Computed values

* Na2BaCuV2O8 [C2/c]: r2SCAN+U field gradient Vzz (Na) -0.95 ×10²¹ V/m², field gradient's asymmetry (Na) 0.24, quadrupole coupling size (Na) 2.38 MHz, highest NQR line (Na) 1.20 MHz, field gradient Vzz (Ba) -11.6 ×10²¹ V/m², field gradient's asymmetry (Ba) 0.07
* Cu3SnF8 [C222]: r2SCAN+U spin polarisation of current -100 %
* a-ZrHfTiOx (Zr:Hf:Ti = 54:27:19): r2SCAN with HSE06's shift (remark: a learned potential made the glass) calculated Tauc gap 4.34 eV, refractive index at 633 nm 2.197
* Sr4PbO5 [I4]: HSE06 calculated least direct gap 4.04 eV, calculated band gap with spin-orbit coupling 3.50 eV, calculated least direct gap with spin-orbit coupling 3.50 eV
* hexagonal perovskite Ba3CaRu2O9(10-10) slab, outermost layer a half-occupied layer of Ba2Ca2, subsurface O, from the bulk band edges: HSE06 surface ionization energy 4.00 eV
* NaLiSnSe2 [C2/m]: r2SCAN+rVV10 energy above hull 67 meV/atom, cohesive energy 3.27 eV/atom, density 3.99 g/cm³, formation energy with spin-orbit coupling -0.939 eV/atom
* UCu2P2 [P-3m1], +1.5% biaxial strain in the (10-10) plane: SevenNet-l3i5 (machine-learned potential) volume 16.9 Å³/atom
* Cu2InS3 [Cc]: r2SCAN states at the Fermi level 0.49 per eV per atom
* MoCrRh2 [I4/mmm]: r2SCAN states at the Fermi level 0.88 per eV per atom
* Ba2SrLaO4 [P2/m]: r2SCAN interband ε2 (3 eV) 0.34, interband ε2 (5 eV) 1.2
* WPtCu [P-6m2]: HSE06 lowest optical phonon at the zone centre (negative if imaginary) 65.57 cm⁻¹
* CsCl-type NdCd: PBEsol formation energy -0.29 eV/atom
* AgInS2 (silver indium sulfide) [Pmn21]: r2SCAN+rVV10 field gradient Vzz (Ag) 7.11 ×10²¹ V/m², field gradient's asymmetry (Ag) 0.01, field gradient Vzz (In) -12.0 ×10²¹ V/m², field gradient's asymmetry (In) 0.08, quadrupole coupling size (In) 225 MHz, highest NQR line (In) 37.5 MHz
* SrAg2F6 [P21/m]: r2SCAN mean Bader charge (Ag) 1.27 e, mean Bader charge (Sr) 1.73 e, mean Bader charge (F) -0.71 e
* SeICl [P1]: r2SCAN+rVV10 electron density of states mass 1.7 m_e, effective density of conduction states at 300 K 5.6e+19 per cm³, distance to the next conduction band 1.06 eV, hole mass 0.99 m_e, hole density of states mass 1.3 m_e, effective density of valence states at 300 K 3.6e+19 per cm³
* In0.125Al0.875As/GaAs on GaAs(001): HSE06+SOC electron barrier from the first layer into the second -0.135 eV, hole barrier from the first layer into the second -0.430 eV, calculated first layer's gap 1.87 eV, calculated second layer's gap 1.30 eV